First-principles data

compound & space group & system & method & remark & specific surface energy [J/m2] \\
\hline
Ba$_{2}$NdMoO$_{6}$ & P$\bar{1}$, no. 2 & (010) surface, outermost layer half a layer of Nd, subsurface BaO$_{2}$ & r2SCAN+U & The ionisation energy lies outside the usual range, so it may be wrong & 1.21 \\
HfAuAl & P6$_{3}$/mmc, no. 194 & (11$\bar{2}$0) surface, 4.4 Å film & LDA & doubtful: it includes the strain energy of another functional's geometry & 1.96 \\
HgSnAs$_{2}$ & I$\bar{4}$2d, no. 122 & (103) surface & r2SCAN+rVV10 & - & 0.57 \\
Sr$_{7}$Hf(BO$_{3}$)$_{6}$ & R$\bar{3}$, no. 148 & (11$\bar{2}$0) surface, outermost layer O, subsurface half a layer of Sr and Sr & r2SCAN & - & 0.90 \\
Ca$_{2}$Pt$_{4}$Zn$_{3}$ & Cmce, no. 64 & (010) surface & r2SCAN & - & 1.28 \\
Ti₃ZnB₄ & P6̄m2 & (0001) facet & r2SCAN & - & 1.85 \\
NaCaP & P-62m & (10-11) surface & r2SCAN & may be polar & 0.72 \\
PrRu₂Si₂ & I4/mmm & (001) facet & r2SCAN & - & 1.47 \\
EuMg$_{2}$As$_{2}$ & P$\bar{3}$m1, no. 164 & (20$\bar{2}$1) surface & r2SCAN & - & 0.79 \\
Ti$_{2}$AlN MAX phase & - & (10$\bar{1}$1) surface & r2SCAN & - & 2.09 \\
Sr$_{2}$Hf$_{3}$O$_{8}$ & C2/m, no. 12 & (100) surface, outermost layer Sr, subsurface 4 O & r2SCAN & - & 0.83 \\
PtPd & P-6m2 & (11-20) surface, 4.1 Å film & r2SCAN+SOC & doubtful: it includes the strain energy of another functional's geometry & 1.98 \\